crystal; symmetry; system; functional; remark; K0 [GPa]; measured
BaSrInSbO6; F-43m; -; r2SCAN+rVV10; -; 158; -
Ta4W3; No. 139; -; DFT-r2SCAN; -; 243; -
CsNaPbF6; No. 149; -; r2SCAN+rVV10; -; 22; -
MgZn2Se3; Cmc21; -; r2SCAN+rVV10; -; 61; -
HfNi4P2; No. 136; -; DFT-r2SCAN; -; 216; -
HfNb5Mo6; No. 164; -; DFT-PBEsol; -; 222; -
cubic Hf3N4; I-43d; -; optB86b-vdW; -; 249; bulk modulus 227 GPa (cubic (c-Hf3N4))
BiRhS; No. 198; -; DFT-r2SCAN; -; 119; -
Ti2TaNb; No. 63; -; DFT-r2SCAN; -; 145; -
Ag2Au3In; No. 155; -; DFT-r2SCAN; -; 120; -
AgCu2SbS4; No. 82; -; r2SCAN+rVV10; -; 73; -
AgRuAu2; No. 119; -; SevenNet-0 (machine-learned potential); doubtful: it relaxed to a cell whose proportions differ from the given one's by over 8%; 137; -
Zr2CoPdZn; No. 11; -; DFT-r2SCAN; -; 128; -
CaLi; No. 221; -; DFT-PBEsol; -; 17; -
Fe3Co2; R-3m; -; DFT-r2SCAN; -; 193; -
Cd5MgS3Te3; No. 8; -; MACE-MPA-0 (machine-learned potential); -; 40; -
InAg2Sn4; No. 12; with the lattice vectors of PdAg2Sn4; DFT-r2SCAN; -; 100; -
V2CrMn3; R-3m; -; PET-OMat-S (machine-learned potential); -; 213; -
ZnN4H8Cl2; No. 12; -; r2SCAN+rVV10; -; 33; -
Ca3Zn2Ga3; No. 63; -; DFT-r2SCAN; -; 51; -
Gd2RhIr; No. 225; -; DFT-r2SCAN; -; 120; -
CaSn3F12; No. 1; -; DFT-r2SCAN; -; 7; -
Ru2PtAl3; No. 65; -; DFT-PBEsol; -; 218; -
Sc2RuInC; P4/mmm; -; DFT-r2SCAN; -; 136; -
ScMgGa2; P4/mmm; -; DFT-r2SCAN; -; 74; -
VTi2SiC4; No. 156; -; DFT-PBEsol; -; 191; -
rock-salt SrTe; -; -; r2SCAN+rVV10; -; 37; bulk modulus 40 GPa
Ba4IrAg2; No. 12; -; DFT-r2SCAN; -; 22; -
NaSCN; No. 62; -; DFT-r2SCAN; -; 17; -
Ba4Pd3Cu; No. 25; -; DFT-r2SCAN; -; 29; -
Sr2La2Ge2O9; No. 14; -; DFT-r2SCAN; -; 90; -
TaNbCo; No. 69; -; DFT-r2SCAN; -; 223; -